Calculated properties

Formula & Symmetry & System & Functional & Calculated VBM–CBM gap [eV] & experiment \\
\hline
Cr1 Hf2 N3 & #71 & -0.75% biaxial strain in the (001) plane & DFT-HSE06 & 0.00 & - \\
O5 Pb2 U1 & #15 & - & DFT-HSE06 & 3.11 & - \\
zinc telluride & - & +4.5% shear strain between [001] and [110] & DFT-HSE06 & 2.06 & unstrained ZnTe (F-43m): band gap 2.28 eV (298 K) \\
Cr1 La1 Te3 & #62 & - & r²SCAN+rVV10 & 0.20 & - \\
ordered BeTe0.75Se0.25 & #38 & - & QSGW & 3.03 & - \\
Fe1 Hf2 Nb1 & #63 & - & DFT-r2SCAN & 0.00 & - \\
MgO & Fm-3m & on the r2SCAN structure & HLE17 & 5.79 & band gap 7.8 eV (magnesia) \\
As1 Bi1 Lu2 O8 & #5 & -2.4% biaxial strain in the (001) plane & HSE12 & 3.72 & - \\
As1 Ge3 P2 & #12 & - & DFT-HSE06 & 1.09 & - \\
Ge3 Rh1 Ru2 Sc3 & #38 & - & DFT-PBEsol & 0.00 & - \\
(110) In1 Pd1 Rh1 Y1 surface & #216 & 9.4 Å film & DFT (LDA) & 0.00 & - \\
ordered Sr0.5Ca0.5N2 & #5 & - & DFT-PBEsol & 0.00 & - \\
B19 VPt & Pmma & - & vdW-DF & 0.00 & - \\
Ag2 S3 Zr1 & #9 & - & DFT-HSE06 & 1.49 & - \\
(11-20) S2 Sc3 surface & #166 & 3.6 Å film & DFT-r2SCAN & 0.00 & - \\
Se6 V1 W2 & #162 & - & rVV10 & 0.00 & - \\